Bi$_{10}$Mo$_{3}$O$_{24}$ (C2, #5) | DFT-r2SCAN | switching energy barrier ΔE (upper limit): 68.8 meV/atom | polar double-well depth (upper bound): 68.8 meV/atom | total-energy difference E(nonpolar reference) − E(polar): 68.8 meV/atom
Cs$_{2}$LiCdF$_{6}$ (I4/mmm, #139) | HISS (remark: doubtful: it relaxed to a cell whose proportions differ from the given one's by over 8%) | density of states N(E) averaged over approximately E$_{F}$ ± 0.2 eV: 0.548 states/eV per atom
alamosite (PbSiO$_{3}$) | DFT-r2SCAN | O 2p orbital occupancy per atom: 5.1 | centroid of the occupied O 2p PDOS (E$_{VBM}$ = 0): -3.11 eV
Fe3Ir8 (C2/m), (113) surface, ending in Fe3Ir8 over Fe3Ir8 | DFT-r2SCAN | perpendicular relaxation of the outermost iron atoms away from the slab's central plane: 0.00 Å | perpendicular relaxation of the outermost iridium atoms away from the slab's central plane: -0.06 Å